| compound | space group | method | mean Bader charge (Ca) [e] | mean Bader charge (Bi) [e] | mean Bader charge (O) [e] |
|---|---|---|---|---|---|
| CaBiO3 | C2/m, monoclinic | r²SCAN | 1.62 | 2.26 | -1.29 |